[HSE06] TbOs₂Si₂ in I4/mmm: volume of the unit cell = 166.6 Å³, number of atoms in the cell = 10
[B3LYP] ThSi2 in P6/mmm: volume of the unit cell (Z = 1) = 63.39 Å³
[r²SCAN] TaMnGaC in P3̄m1: volume of the unit cell (Z = 2) = 102.9 Å³
[r²SCAN] CeCoGa in C2/m: volume of the unit cell (12 atoms) = 217.6 Å³, volume per atom = 18.13 Å³
[PET-OMat-S (machine-learned potential)] silver(II) fluoride in P2₁/c: volume of the unit cell = 95.59 Å³, number of atoms in the cell = 6, volume per atom = 15.93 Å³
[PBEsol] Fe2C in Pbcm: volume of the unit cell = 104.5 Å³, number of atoms in the cell = 12
[r2SCAN+D3(BJ)] TaVW₄Mo₂ in P4̄m2: volume of the unit cell (8 atoms) = 124.2 Å³, volume per atom = 15.53 Å³
[PET-OMat-S (machine-learned potential)] In₄P₂AsSb in P4̄m2: volume of the unit cell = 236.9 Å³, number of formula units Z = 1
[r2SCAN+rVV10] HfNbTe₄ in P3̄m1: volume of the unit cell = 173.2 Å³, number of atoms in the cell = 6, volume per atom = 28.86 Å³
[PBEsol] diamond-cubic germanium in Fd3̄m: volume of the unit cell (8 atoms) = 182.5 Å³
[PET-OMAD-S (machine-learned potential)] ScAg₂Al in Fm3̄m: volume of the unit cell = 275.6 Å³, number of atoms in the cell = 16, volume per atom = 17.23 Å³
[r2SCAN+rVV10] Rb₂Sc₂Bi₂S in I4/mmm: volume of the unit cell = 456.3 Å³, number of atoms in the cell = 14, volume per atom = 32.59 Å³
[PBEsol] rock-salt lanthanum monotelluride: volume of the unit cell (8 atoms) = 260.7 Å³, volume per atom = 32.59 Å³
[LDA] InYAl2N4 in P3m1: volume of the unit cell (8 atoms) = 105.2 Å³
[PET-OMat-S (machine-learned potential)] Na₂CdSnS₄ in I4̄: volume of the unit cell (16 atoms) = 444.0 Å³
[r²SCAN] ScZr₇ in Immm: volume of the unit cell (Z = 2) = 376.1 Å³